First-principles data

When Ti$_2$RhIrAs$_2$ (space group Pm) is calculated with r2SCAN meta-GGA, the electrons per atom (filled shells, Ti 3d) is 2.8, the band centre from the valence band top (filled shells, Ti 3d) is -1.93 eV, the electrons per atom (filled shells, Rh 4d) is 8.3, the band centre from the valence band top (filled shells, Rh 4d) is -3.08 eV, the electrons per atom (filled shells, Ir 5d) is 8.0 and the band centre from the valence band top (filled shells, Ir 5d) is -3.24 eV.

We ran r2SCAN+U on quadruple perovskite YCu$_3$Mn$_4$O$_{12}$ (remark: metallic, and in good metals electrons carry most of the heat) and found that its bulk over shear modulus is 2.03, its longitudinal sound speed is 7.79 km/s, its transverse sound speed is 4.25 km/s, its mean sound speed is 4.74 km/s, its Debye temperature is 665 K and its minimum lattice thermal conductivity is 2.0 W/(m K).

We ran r2SCAN+rVV10 on the HgSn$_3$SbP(10$\bar{1}$) surface (space group P2$_1$/m) and found that its surface energy is 0.43 J/m2.

We ran DFT (PBEsol) on CdAg$_3$ (space group Pnma) and found that its formation energy is -0.05 eV/atom.

We ran r2SCAN meta-GGA on Rh2IrGa8 (space group C2/m) and found that its elastic constant (C11) is 209 GPa, its elastic constant (C12) is 93.0 GPa, its elastic constant (C13) is 93.9 GPa, its elastic constant (C22) is 182 GPa, its elastic constant (C23) is 108 GPa and its elastic constant (C33) is 193 GPa.

When YbIr2Si2 (space group I4/mmm) is calculated with r2SCAN meta-GGA, the states at Fermi level with spin-orbit coupling is 1.07 per eV per atom.

When Sr$_2$Ir$_3$Al$_9$ (space group Cmcm) is calculated with r2SCAN meta-GGA, the permittivity at 633 nm (ε1) is 8.6 and the permittivity at 633 nm (ε2) is 13.

We ran r2SCAN meta-GGA on Ba$_2$CoAuN (space group P4/mmm) (-1% biaxial strain in the (001) plane) and found that its volume is 23.0 Å³/atom.

We ran r2SCAN+SOC on Rh$_4$Zn$_3$Bi (space group I4/mmm) and found that its formation energy is -0.30 eV/atom.

We ran r2SCAN+rVV10 on CaIn$_2$As$_2$ (space group R$\bar{3}$m) and found that its gap slope with pressure is 99.7 meV/GPa, its calculated gap slope with log volume is -5.49 eV, its calculated least direct gap slope with log volume is -5.49 eV and its hydrostatic bulk modulus is 55.1 GPa.

We ran r2SCAN meta-GGA on V$_4$Fe (space group C2/m) and found that its plasma frequency is 4.87 eV, its rms Fermi velocity is 3.67 ×10⁵ m/s, its resistivity times mean free path is 8.83 ×10⁻¹⁶ Ω m², its lowest plasma frequency is 4.68 eV, its highest plasma frequency is 5.22 eV and its resistivity times mean free path along best axis is 7.42 ×10⁻¹⁶ Ω m².

We ran r2SCAN meta-GGA on Ba$_2$CaMg$_3$ (space group P4/mmm) and found that its shear modulus is 11.7 GPa, its Young's modulus is 29.2 GPa, its Poisson ratio is 0.24, its density is 2.81 g/cm³, its hydrostatic bulk modulus is 19.0 GPa and its universal anisotropy index is 2.2.

We ran r2SCAN meta-GGA on La$_3$Ir$_2$Si$_3$ (space group Cmcm) and found that its calculated band gap is 0.00 eV.

We ran perturbation theory (r2SCAN) on perovskite bismuth indate (space group Pna2$_1$) and found that its electronic permittivity, as AMSET was given it is 5.4.

When Ba$_2$SrCaSe$_4$ (space group P2/m) is calculated with r2SCAN+rVV10, the energy above hull is 31 meV/atom, the cohesive energy is 4.77 eV/atom and the density is 4.67 g/cm³.

We ran DFT (PBEsol) on Ti$_3$Co$_2$Ni$_3$ (space group P$\bar{6}$2m) and found that its lowest optical phonon at the zone centre (negative if imaginary) is 125.7 cm⁻¹.

We ran HSE06 hybrid DFT on chromium replacing aluminum in a-O$_{62.5}$Al$_{25}$Hf$_{12.5}$ (mean over sites) (remark: this method missed its lab check; a learned potential made the glass) and found that its vertical level above valence band (charge 0 to +1) is 0.59 eV, its vertical level below conduction band (charge 0 to +1) is 5.14 eV, its vertical level above valence band (charge -1 to 0) is 2.17 eV and its vertical level below conduction band (charge -1 to 0) is 3.56 eV.

We ran r2SCAN with HSE06 band edges on Se vacancy in Mg2OSe (space group Pmmn) (in the growth that favours it most) and found that its formation energy with Fermi level at valence band top (charge +2) is -2.47 eV, its formation energy with Fermi level at valence band top (charge +1) is -0.75 eV, its formation energy with Fermi level at valence band top (charge 0) is 1.56 eV, its formation energy with Fermi level at valence band top (charge -1) is 5.12 eV, its formation energy with Fermi level at valence band top (charge -2) is 8.71 eV and its formation energy with Fermi level at valence band top (charge -3) is 13.06 eV.

We ran r2SCAN+rVV10 on BaSr$_3$S$_4$ (space group P4/mmm) and found that its elastic constant (C11) is 92.6 GPa, its elastic constant (C12) is 44.6 GPa, its elastic constant (C13) is 18.0 GPa, its elastic constant (C33) is 120 GPa, its elastic constant (C44) is 24.3 GPa and its elastic constant (C66) is 50.5 GPa.

We ran HSE06 + SOC on holes in Zr$_2$TiO$_6$ (space group P4$_2$/mnm) and found that its Seebeck coefficient at 600 K (doping 1e+18 per cm³) is 664 μV/K, its Seebeck coefficient at 600 K (doping 1e+19 per cm³) is 466 μV/K, its Seebeck coefficient at 600 K (doping 1e+20 per cm³) is 271 μV/K and its Seebeck coefficient at 600 K (doping 1e+21 per cm³) is 103 μV/K.

When a phosphorus self-interstitial in MgCuP (space group Pnma) (in the growth that favours it most) is calculated with r2SCAN with HSE06 band edges, the formation energy with Fermi level in mid gap is 3.07 eV.

We ran r2SCAN meta-GGA on Sr3RuO6 (space group P21/c) and found that its density is 5.25 g/cm³.

When hexagonal Li10AuN3 (space group P-6m2) is calculated with r2SCAN meta-GGA, the energy above hull is 8 meV/atom, the cohesive energy is 2.85 eV/atom, the density is 2.90 g/cm³ and the formation energy with spin-orbit coupling is -0.443 eV/atom.

When LiOsF$_6$ (space group R$\bar{3}$) (at 300 K) is calculated with r2SCAN meta-GGA, the median free path (heat carriers) is 12 nm, the median speed (heat carriers) is 1.7 km/s and the median lifetime (heat carriers) is 6.0 ps.